Simulation summary

mercury molybdenum fluoride (HgMoF6) (R-3m, No. 166)
functional: rev-vdW-DF2
remark: doubtful
cell volume (hexagonal axes): 437.3 Å³
number of atoms in the cell: 24